Calculated properties

Within r2SCAN+rVV10, ZrTiSe<sub>4</sub> [Imma, no. 74] is found to have a total spin moment of 0.00 μB per formula unit.

Within r²SCAN, Nd2MgGe2 [P4/mbm] (remark: 4f moments left out) is found to have a total spin moment of 0.00 μB per formula unit.

Within r²SCAN, CaY<sub>2</sub>BeO<sub>5</sub> [Pna2<sub>1</sub>, no. 33] is found to have a total spin moment of 0.00 μB per formula unit.

LiMnSb [P4/nmm, no. 129] was studied in r²SCAN (remark: not the ground state), where its total spin moment equals 4.91 μB per formula unit.

Within r²SCAN, CoInRu<sub>4</sub> [Pm, no. 6] (remark: another spin order may be lower) is found to have a total spin moment of 1.94 μB per formula unit.

Y2CoPdSi2 [Pmmn] was studied in GGA-PBE, where its total spin moment equals 0.00 μB per formula unit.

CaPb<sub>2</sub>Bi<sub>2</sub> [R-3m, no. 166] was studied in r²SCAN, where its total spin moment equals 0.00 μB per formula unit.

Within r²SCAN, Pb3BeO4 [P63] is found to have a total spin moment of 0.00 μB per formula unit.

AgMnAuAsTe4 [I-4] was studied in HSE (remark: another spin order may be lower), where its total spin moment equals 4.01 μB per formula unit.

Within r²SCAN, TiVWCo9 [R3m] is found to have a total spin moment of 5.75 μB per formula unit.

YCu5S4 [P2/c] was studied in r2SCAN+rVV10, where its total spin moment equals 0.00 μB per formula unit.

KIrB [P4/nmm, no. 129] was studied in GGA-PBEsol, where its total spin moment equals 0.00 μB per formula unit.

CaCoO<sub>2</sub> [P4/mmm, no. 123] was studied in LDA (remark: another spin order may be lower), where its total spin moment equals 1.90 μB per formula unit.

LiAg<sub>2</sub>Ge [Fm-3m, no. 225] was studied in GGA-PBE, where its total spin moment equals 0.00 μB per formula unit.

Tl<sub>2</sub>MnPuCl<sub>8</sub> [P-1, no. 2] was studied in r2SCAN+U, where its total spin moment equals 9.0 μB per formula unit.

Within r²SCAN, Ba<sub>3</sub>Ir<sub>2</sub>O<sub>9</sub> [R-3c, no. 167] is found to have a total spin moment of 0.00 μB per formula unit.